Simulation summary

| Compound | Symmetry | System | Theory | Remark | Result |
|---|---|---|---|---|---|
| BeGd$_{2}$EuO$_{5}$ | P2$_{1}$/c, no. 14 | - | DFT (r2SCAN) | - | elastic constant (C11) 313 GPa; elastic constant (C12) 122 GPa; elastic constant (C13) 110 GPa; elastic constant (C22) 227 GPa; elastic constant (C23) 74.0 GPa; elastic constant (C33) 244 GPa |
| Ag$_{2}$Se$_{2}$O$_{7}$ | C2/m, no. 12 | - | DFT (r2SCAN) | - | mean electron mass 0.43 electron masses |
| Al$_{3}$Mo$_{4}$ | I4/mmm, no. 139 | Ga$_{\mathrm{Al}}$ (next to 8 Al and 6 Mo), site fraction 1/15 | hybrid DFT (HSE06) | - | substitution energy 0.3 eV |
| BiYO$_{2}$S | P2$_{1}$/m, no. 11 | - | DFT (r2SCAN) | - | electrons per atom (filled shells, O 2p) 4.9; band centre from the valence band top (filled shells, O 2p) -3.47 eV; electrons per atom (filled shells, S 3p) 4.9; band centre from the valence band top (filled shells, S 3p) -1.45 eV |
| V$_{4}$CrLi$_{3}$O$_{8}$ | C2/m, no. 12 | - | hybrid DFT (HSE06) | - | sizes of the largest moments within atomic spheres (Cr) 2.44 μB; sizes of the largest moments within atomic spheres (V) 2.03 μB |
| tetragonal perovskite CrKF$_{3}$ | - | - | r²SCAN + SOC | - | magnetic anisotropy constant -0.44 MJ/m³; magnetic anisotropy energy -0.20 meV per magnetic atom |
| PuMgK$_{2}$O$_{6}$ | Fm-3m, no. 225 | - | DFT (r2SCAN) | - | nearest neighbours (Pu–O) 1.96 Å; nearest neighbours (Mg–O) 2.11 Å; nearest neighbours (K–O) 2.88 Å |
| α-In$_{2}$Se$_{3}$ monolayer (tetrahedral In down) on a Cu(111) electrode | - | - | r²SCAN+rVV10 with HSE06 band edges | this method failed a lab check: a barrier's change between two contacts, against spectra | electron barrier 0.289 eV; hole barrier 1.248 eV |
| defect chalcopyrite In$_{2}$ZnTe$_{4}$ | - | - | revPBE+D3 | - | energy of formation -0.3 eV per atom |
| NdZn(110) (Pm-3m)/Rb$_{2}$PtC$_{2}$(10-10) (P-3m1) interface | - | - | r²SCAN+rVV10 | - | shortest distance across 3.16 Å; interface dipole 2.92 eV |
| AlTe | P6$_{3}$/mmc, no. 194 | - | HSE06+D3 | - | calculated least direct gap 2.60 eV; density 4.35 g/cm³; energy above competing phases 16 meV/atom |
| MgLa14Bi | P4/mmm | neutral La vacancy (site 1 of 5), 32-atom cell | DFT (r2SCAN) | - | density of states within about 0.4 eV of the Fermi level 1.414 states/eV per atom |
| Ta6PtAg | Pm-3 | - | DFT (PBEsol) | doubtful | resistivity at 300 K 177 μΩ cm |
| Ti$_{3}$Sr$_{2}$O$_{8}$ | C2/m, no. 12 | N$_{\mathrm{O}}$, on the 4i (0.09, 0, 0.4) site | r²SCAN with HSE06 band edges | - | zero phonon line (electron capture at charge 0) 3.02 eV; relaxation energy (electron capture at charge 0) 1.30 eV; mean phonon energy (electron capture at charge 0) 63 meV; lower bound on the Huang Rhys factor (electron capture at charge 0) 20.5; classical barrier to nonradiative capture (electron capture at charge 0) 0.58 eV; emission peak if radiative (electron capture at charge 0) 1.73 eV |
| Ir7Zn | Fm-3m | neutral Ir vacancy (next to 12 Ir), 32-atom cell | DFT (PBEsol) | - | density of states within about 0.4 eV of the Fermi level 0.840 states/eV per atom |
| Sn$_{2}$Te$_{5}$ | C2/m, no. 12 | - | r²SCAN+rVV10 | - | elastic constant (C46) -6.9 GPa |
| Tm3Os | Pnma | - | DFT (r2SCAN) | - | interband ε2 (0.5 eV) 72; interband ε2 (0.75 eV) 50; interband ε2 (1 eV) 36; interband ε2 (1.25 eV) 25; interband ε2 (1.5 eV) 18; interband ε2 (2 eV) 20 |
| KMnF4 | P21/c | neutral O interstitial, 24-atom cell | DFT (LDA) | - | net spin moment of the cell 16 μB; largest spin moment on one atom 3.601 μB |
| W2Ir3Ga | P4/mmm | - | DFT (r2SCAN) | metallic, and in good metals electrons carry most of the heat | bulk over shear modulus 1.93; longitudinal sound speed 5.23 km/s; transverse sound speed 2.89 km/s; mean sound speed 3.22 km/s; Debye temperature 393 K; minimum lattice thermal conductivity 1.0 W/(m K) |
| NdTe$_{2}$ | P4/nmm, no. 129 | - | MS2 | - | energy of formation -1.4 eV per atom |
| La2Ni2GeP | P-6m2 | - | MACE-MPA-0 (machine-learned potential) | - | lowest optical phonon at the zone centre (negative if imaginary) 79.17 cm⁻¹ |
| CuBS2 | I-42d | interstitial H, in the growth that favours it most | r²SCAN with HSE06 band edges | - | formation energy with Fermi level at valence band top (charge +1) 1.22 eV; formation energy with Fermi level at valence band top (charge -1) 3.51 eV |
| CuGaTeS | Cc | - | DFT (r2SCAN) | - | mean electron mass 0.14 electron masses |
| Cu2CdSnTe2Se2 | Fmm2 | electrons | HSE06 + SOC | - | Seebeck coefficient at 600 K (doping 1e+18 per cm³) -363 μV/K; Seebeck coefficient at 600 K (doping 1e+19 per cm³) -211 μV/K; Seebeck coefficient at 600 K (doping 1e+20 per cm³) -80 μV/K |